According to r2SCAN, Y3HfCo8 (No. 160) has an enthalpy of formation of -0.11 eV atom⁻¹.

At the r2SCAN level, WPd6Zn (No. 123) shows an enthalpy of formation of -0.22 eV atom⁻¹.

According to r2SCAN, Hf2RuAu6 (No. 12) has an enthalpy of formation of -0.40 eV atom⁻¹.

At the HSE06 level, La2Mn2O3S2 (No. 139) shows an enthalpy of formation of -2.53 eV atom⁻¹.

According to r2SCAN, Mn3Al2Si3 (No. 2) has an enthalpy of formation of -0.24 eV atom⁻¹.

According to PBEsol, Zr6N6TeS2 (No. 162) has an enthalpy of formation of -1.69 eV atom⁻¹.

According to PBEsol, BaPt5Si (No. 123) has an enthalpy of formation of -0.36 eV atom⁻¹.

At the r2SCAN level, MoN (P63/mmc) shows an enthalpy of formation of -0.50 eV atom⁻¹. As measured, MoN (phase not stated) has a formation enthalpy of -17 kcal/mol.

At the HSE06 level, Cu2GeSSe2 (No. 36) shows an enthalpy of formation of -0.36 eV atom⁻¹.

According to vdW-DF2, spinel FeV2O4 has an enthalpy of formation of -2.26 eV atom⁻¹.

According to PBEsol, Ti2GaC (R3m) has an enthalpy of formation of -0.81 eV atom⁻¹.

According to PET-OMat-S (machine-learned potential), NbPtSTe3 (No. 156) (remark: doubtful: it includes the strain energy of another functional's geometry) has an enthalpy of formation of -0.47 eV atom⁻¹.